DFT results

r²SCAN run on SrFe2PN (space group Cmcm) finished: average Bader volume per Sr atom = 15.4 Å3, average Bader volume per Fe atom = 11.8 Å3, average Bader volume per P atom = 19.9 Å3, average Bader volume per N atom = 13.6 Å3
r²SCAN run on AgBS2 (space group R3c), neutral V_Ag, Ag-rich regime finished: formation energy = 0.97 eV
r2SCAN+rVV10 run on rock-salt SnSe (space group Fm-3m), (110) surface, ending in half a plane of SnSe over SnSe finished: mean tensile surface stress (τ_11 + τ_22)/2 = 0.1 N/m
r²SCAN run on Zr4GaC2 (space group Cmcm) finished: shear elastic modulus = 103 GPa, Young's modulus (Y) = 254 GPa, Poisson's ratio (μ) = 0.23, ρ_calc = 6.60 g/cm³, bulk modulus B = 159 GPa, universal anisotropy = 0.23
r²SCAN run on SrTe3O8 (space group P42/m) finished: frequency of the most intense IR-active phonon = 217 cm⁻¹, I_IR of the strongest band = 2195 km/mol, IR intensity summed over all modes = 11877 km/mol, maximum polar-mode LO frequency ω_LO = 731 cm⁻¹
HSE run on MgZn2O3 (13-3) surface (space group Cc), MgZn2O3 termination above MgZn2O3, from the bulk band edges finished: surface ionization potential (IP) = 6.79 eV
r²SCAN run on Ir2P (space group Fm-3m) finished: ħω_ph at 50% of cumulative ρ(77 K) = 12 meV
r²SCAN run on barium magnesium tantalate (space group P-3m1) finished: constant-volume specific heat capacity at 298 K = 0.321 kJ/(kg K)
r2SCAN+SOC run on Cu2HgSnTeS3 (space group Cm) (remark: The undoped crystal's own electrons and holes change the coefficient by 10 μV/K or more up to 10¹⁹ per cm³ at 300 K, up to 10²⁰ at 600 K and up to 10²⁰ at 900 K, and the second set's often at heavier doping and lower temperature too. Those values, of which some even have their sign reversed, hang on the gap, and on giving electrons and holes the same relaxation time. r2SCAN usually makes a gap too narrow. HSE06 gives these bands a gap of 0.51 eV) finished: Seebeck coefficient along the most conductive principal axis at 300 K without doping = -5 μV K⁻¹, Seebeck coefficient along the most conductive principal axis at 600 K without doping = -11 μV K⁻¹, Seebeck coefficient along the most conductive principal axis at 900 K without doping = -17 μV K⁻¹, intrinsic thermopower along the second most conductive direction at 300 K = -77 μV K⁻¹, intrinsic thermopower along the second most conductive direction at 600 K = -85 μV K⁻¹, intrinsic thermopower along the second most conductive direction at 900 K = -90 μV K⁻¹
r2SCAN+rVV10 run on amorphous Ge31Si38Se31 (at.%) (remark: a learned potential made the glass; this method failed its lab check; its conductivities tend to be low) finished: κ_AF at 300 K = 0.262 W/mK, thermal diffusivity α at 300 K = 0.172 mm²/s
GGA-PBEsol run on ZrSnSe2Te2 (space group C2/m) (remark: without LO-TO splitting) finished: highest optical phonon frequency at Γ = 222 cm⁻¹
r²SCAN run on Rh4IrZn (space group Pmmm) finished: C44 = 128 GPa, C55 = 80.5 GPa, C66 = 177 GPa